## hexagonal NSZr2 (P6_3/mmc)
LDA results
volume: 14.3 Å³/atom

## hexagonal Al2HfLaPd4 (P-6m2)
r2SCAN results
states at the Fermi level: 0.68 per eV per atom